DFT results

Li2PbF6 in P-31m
functional: DFT-r2SCAN
electron density of states mass: 0.90 m_e
effective density of conduction states at 300 K: 2.2e+19 per cm³
hole mass: 8.2 m_e
hole density of states mass: 15 m_e
effective density of valence states at 300 K: 1.5e+21 per cm³
distance to the next valence band: 0.00 eV

orthorhombic copper ruthenium fluoride (CuRuF₇) in Imma, no. 74
functional: DFT-r2SCAN
electron density of states mass: 11 m_e
effective density of conduction states at 300 K: 9.8e+20 per cm³
distance to the next conduction band of its spin: 0.20 eV
hole mass: 4.9 m_e
hole density of states mass: 12 m_e
effective density of valence states at 300 K: 1.1e+21 per cm³

CsPuCl4 in P21/c
functional: r²SCAN+rVV10
electron density of states mass: 6.6 m_e
effective density of conduction states at 300 K: 4.2e+20 per cm³
distance to the next conduction band of its spin: 0.00 eV
distance to the conduction bottom of the other spin: 1.64 eV
hole density of states mass: 20 m_e
effective density of valence states at 300 K: 2.2e+21 per cm³

rhombohedral Na₂TlSbF₆ in R3, no. 146
functional: DFT-r2SCAN
electron density of states mass: 1.7 m_e
effective density of conduction states at 300 K: 5.5e+19 per cm³
distance to the next conduction band: 0.66 eV
hole mass: 9.8 m_e
hole density of states mass: 12 m_e
effective density of valence states at 300 K: 1e+21 per cm³